First-principles data

Compound  Symmetry  Functional  Remark  Result
SnSi5  P3m1  GFN1-xTB (tight binding)  -  volume of the conventional unit cell (Z = 1) 140.4 Å³
Tb2O2ICl  P4mm, No. 99  optB86b-vdW  -  unit cell volume (6 atoms) 122.9 Å³; volume per atom 20.48 Å³
RuRh3Al4  P4/mmm  DFT (PBEsol)  -  cell volume (Z = 1) 105.0 Å³
Dy2MoO5  C2/m, No. 12  DFT (r2SCAN)  -  conventional cell volume 421.4 Å³; number of atoms in the cell 32
CeHCl2  P63/mmc  DFT (LDA)  -  unit cell volume 162.2 Å³; number of formula units Z 2
FePdSnGeS4  P-1, No. 2  r2SCAN+rVV10  -  conventional cell volume (Z = 2) 323.7 Å³
HgCdS2  P63mc, No. 186  DFT (PBEsol)  -  volume of the conventional unit cell (8 atoms) 201.3 Å³; volume per atom 25.17 Å³
zinc tin nitride (ZnSnN2)  P3m1, No. 156  PET-OMAD-S+D3(BJ) (machine-learned potential)  -  cell volume V 52.93 Å³; number of formula units Z 1
W2N3Br3  Pm, No. 6  rev-vdW-DF2  -  volume of the conventional unit cell (8 atoms) 153.6 Å³; volume per atom 19.20 Å³
Sc2ZrAs2Se2  R-3m, No. 166  r2SCAN+rVV10  -  unit cell volume (hexagonal axes, Z = 3) 479.2 Å³
ScHfCuZn  P4/nmm, No. 129  DFT (r2SCAN)  -  unit cell volume (8 atoms) 139.8 Å³
CuAu-ordered InGaSb2  P-4m2  PET-MAD-S 1.6 (machine-learned potential)  -  cell volume V 127.7 Å³; number of formula units Z 1
NbZr3CN3  Pmm2, No. 25  AM05  -  unit-cell volume 93.41 Å³; number of formula units Z 1
LaIrO3  Pnma, No. 62  r2SCANh  -  volume of the conventional unit cell (Z = 4) 252.8 Å³
CdMnTe2  R3m, No. 160  DFT (PBEsol)  not the ground state  conventional cell volume (hexagonal axes) 387.0 Å³; number of atoms in the cell 12; volume per atom 32.25 Å³
calcium polonide (CaPo)  Fm-3m, No. 225  r2SCAN+rVV10  -  unit cell volume (8 atoms) 275.3 Å³
TiGe2O4  P42/mbc, No. 135  DFT (r2SCAN)  -  unit cell volume 386.1 Å³; number of formula units Z 4; volume per atom 13.79 Å³
La9Ni2Sn3  P-3m1, No. 164  SG4  -  unit cell volume (Z = 1) 409.8 Å³; volume per atom 29.27 Å³
RbHf2ZrNbN5  R3m, No. 160  DFT (r2SCAN)  -  unit cell volume (hexagonal axes) 395.4 Å³; number of atoms in the cell 30
cubic trivanadium silicide  -  B3LYP  -  unit cell volume 104.1 Å³; number of atoms in the cell 8
K2NaScF6  I4/m, No. 87  r2SCAN+D3(BJ)  -  conventional cell volume (Z = 2) 293.8 Å³; volume per atom 14.69 Å³
Pb2Ge2STe3  R3m, No. 160  DFT (r2SCAN)  -  unit cell volume (hexagonal axes, 24 atoms) 713.4 Å³
Ba4PbSeI2  P2/m  SevenNet-0 (machine-learned potential)  -  unit cell volume 371.7 Å³; number of atoms in the cell 8; volume per atom 46.47 Å³
Co2CrAl  Fm-3m  DFT (r2SCAN)  -  cell volume (Z = 4) 181.8 Å³
Ca2Pd3CuSb4  P-4m2, No. 115  DFT (r2SCAN)  -  volume of the unit cell 223.6 Å³; number of atoms in the cell 10
ScPd9Sb2  P4/mmm  DFT (r2SCAN)  -  cell volume V (Z = 1) 192.4 Å³
antifluorite dimagnesium silicide  -  TPSS  -  cell volume 256.7 Å³; number of atoms in the cell 12
Cs2Ga2As2O  C2/m, No. 12  DFT (PBEsol)  -  unit cell volume 363.1 Å³; number of formula units Z 2
LiSr4Si4N8F  P4nc, No. 104  DFT (r2SCAN)  -  unit cell volume (Z = 2) 477.7 Å³; volume per atom 13.27 Å³
Pd9CdIn2  P-3m1  DFT (r2SCAN)  -  volume of the conventional unit cell 191.5 Å³; number of formula units Z 1; volume per atom 15.95 Å³
Cs2ZnS2  Ibam, No. 72  DFT (r2SCAN)  -  unit cell volume 647.2 Å³; number of formula units Z 4
FeB-type lanthanum monosilicide  -  PET-OMat-S (machine-learned potential)  -  unit-cell volume (8 atoms) 205.2 Å³